Simulation summary

r²SCAN predicts that Sr2ZnAl3 (space group Pmm2) has a spectral width of the hyperbolic regime of 0.00 eV and a mean imaginary part of the interband dielectric function from 800 to 2500 nm of 18.

r²SCAN predicts that FeNi2Cu (space group P4/mmm) has a spectral width of the hyperbolic regime of 0.00 eV and a mean imaginary part of the interband dielectric function from 800 to 2500 nm of 30.

r²SCAN gives ZrPd7 (space group I4/mmm) a spectral width of the hyperbolic regime of 0.00 eV and a mean imaginary part of the interband dielectric function from 800 to 2500 nm of 37.

r²SCAN gives Sc6CoAl2 (space group P-62m) a spectral width of the hyperbolic regime of 0.00 eV and a mean imaginary part of the interband dielectric function from 800 to 2500 nm of 30.